Calculated properties

crystal & space group & case & method & remark & result \\
\hline
Hf$_3$SiO$_8$ & No. 121 & - & HSE06 & - & calculated least direct gap 6.60 eV; calculated band gap with spin-orbit coupling 6.33 eV \\
2H-tungsten disulfide & - & substitutional Na impurity at the W site (Na$_{W}$) & HSE06 & - & transition level above valence band (0/-1) 0.23 eV; transition level below conduction band (0/-1) 1.35 eV; transition level above valence band (-1/-2) 1.03 eV; transition level below conduction band (-1/-2) 0.56 eV \\
ZnAgPS$_4$ & No. 33 & substitutional N impurity at the S site (N$_{S}$), site 4a at 0.11 0.75 0.33, in the growth that favours it most & r2SCAN with HSE06 band edges & further charges may be stable & formation energy with Fermi level in mid gap 1.82 eV \\
Ga$_4$PAsSb$_2$ & No. 160 & at 4.5 GPa & optB88-vdW & - & density of states within about 0.2 eV of the Fermi level 0.030 states/eV per atom \\
PdCaBa & No. 51 & - & r2SCAN+rVV10 & - & field gradient Vzz (Ba) 3.29 ×10²¹ V/m²; field gradient's asymmetry (Ba) 0.49; quadrupole coupling size (Ba) 18.8 MHz; highest NQR line (Ba) 9.75 MHz; field gradient Vzz (Ca) 2.38 ×10²¹ V/m²; field gradient's asymmetry (Ca) 0.47 \\
Mg$_2$SnCN$_4$ & No. 164 & - & Slack's formula on r2SCAN's elastic constants & - & lattice thermal conductivity at 300 K by Slack's formula 2.6 W/(m K) \\
MnAmTeO6 & C2/c & - & r2SCAN+U & - & electron density of states mass 4.7 m_e; effective density of conduction states at 300 K 2.6e+20 per cm³; distance to the next conduction band of its spin 0.00 eV; distance to the conduction bottom of the other spin 1.19 eV; hole mass 12 m_e; hole density of states mass 5.3 m_e \\
ScNaRb$_2$Sb$_2$ & No. 72 & - & r2SCAN+rVV10 & - & energy above hull 0.0 meV/atom; cohesive energy 2.92 eV/atom; density 3.68 g/cm³; formation energy with spin-orbit coupling -0.822 eV/atom \\
Cs3Ag2PuCl8 & C2/m & - & r2SCAN+rVV10 shifted to the HSE06 gap & - & refractive index at long wavelengths 1.66; electronic permittivity 2.76; refractive index at 589 nm 1.68; birefringence at long wavelengths 0.038; birefringence at 589 nm 0.040; Abbe number 43 \\
C$_{18}$H$_{42}$O$_2$OsP$_2$ & No. 2 & - & r2SCAN+rVV10 & - & elastic constant (C24) 0.3 GPa; elastic constant (C25) 0.5 GPa; elastic constant (C26) -2.1 GPa; elastic constant (C34) 5.6 GPa; elastic constant (C35) -1.3 GPa; elastic constant (C36) -0.1 GPa \\
Hf3MnAl3Ge2 & P-62m & - & r2SCAN & - & electrons per atom (filled shells, Ge 4s) 1.2; band centre from the Fermi level (filled shells, Ge 4s) -10.07 eV; electrons per atom (filled shells, Ge 4p) 3.1; band centre from the Fermi level (filled shells, Ge 4p) -4.11 eV \\
AgCa$_3$O (211) surface & No. 221 & - & r2SCAN & - & work function 2.66 eV \\